Calculated properties

DFT-PBEsol gives L12 Pt<sub>3</sub>Zn [Pm-3m] an ω<sub>max</sub>(Γ) of the simulation cell of 220.5 cm⁻¹, a Poisson's ratio (Voigt–Reuss–Hill average) of 0.346, a longitudinal wave velocity of the polycrystalline aggregate of 4.406 km s⁻¹, a transverse sound velocity v<sub>t</sub> of the polycrystalline aggregate of 2.136 km s⁻¹ and a Debye temperature from elastic constants of 292.8 K.
DFT-PBEsol gives L12 LaPd3 [Pm-3m] an ω<sub>max</sub>(Γ) of the simulation cell of 161.5 cm⁻¹, a Poisson's ratio (Voigt–Reuss–Hill average) of 0.321, a longitudinal wave velocity of the polycrystalline aggregate of 4.376 km s⁻¹, a transverse sound velocity v<sub>t</sub> of the polycrystalline aggregate of 2.249 km s⁻¹ and a Debye temperature from elastic constants of 286.5 K.